With r2SCAN, we obtain for cubic Nb3Cu2N (space group P4_132, cubic) a heat of formation of -0.51 eV atom⁻¹. Calculations on rhombohedral Sc8Ge3SbTe4 (space group R-3m, rhombohedral) with r2SCAN yield a bare intraband plasma frequency ħω_p of 2.67 eV, a lowest of the three principal unscreened plasma energies of 2.53 eV, a lowest volume plasmon energy Ep of 0.60 eV, a photon-energy span of the clear window above the plasmon of 0.06 eV, a solar absorptance αs (opaque) of 58 % and a T_vis of a 10 nm film of 35 %. With r2SCAN, we obtain for Mg4PtAg2 (space group R-3m) a B0 of 68 GPa. With r²SCAN+rVV10, we obtain for La4As3 (space group I-43d) an EFG tensor eigenvalue Vzz for La of -6.56 ×10²¹ V/m², an electric field gradient asymmetry η at the lanthanum nucleus of 0.00, a size of the La NMR quadrupolar coupling CQ of 32.7 MHz, a La NQR frequency ν_NQR (highest line) of 7.00 MHz, an EFG tensor eigenvalue Vzz for As of 4.85 ×10²¹ V/m² and an electric field gradient asymmetry η at the arsenic nucleus of 0.00. With r2SCAN, we obtain for rhombohedral LaLuO3 (space group R-3, rhombohedral) (300 K) a phonon thermal conductivity along the a axis of 6.6 W m-1 K-1, a κL,b of 6.6 W m-1 K-1 and a lattice thermal conductivity along the c axis of 5.5 W m-1 K-1. Calculations on orthorhombic LuInO3 (space group Ibca, orthorhombic) with the study of doping limits (r²SCAN, against HSE06's band edges) yield a lowest Fermi level attainable by p-type doping, referenced to the VBM of 0.70 eV. With r2SCAN, we obtain for La5AgZn2 (space group Ibam) a N_5d(EF) of La in states/(eV·La atom) of 1.17, a N_4f(EF) of La in states/(eV·La atom) of 0.12, a N_4d(EF) of Ag in states/(eV·Ag atom) of 0.060 and a N_3d(EF) of Zn in states/(eV·Zn atom) of 0.015. With r²SCAN+rVV10, we obtain for orthorhombic ZrTiWSi2 (space group Cmmm, orthorhombic) (remark: doubtful: it includes the strain energy of another functional's geometry) a heat of formation of -0.72 eV atom⁻¹.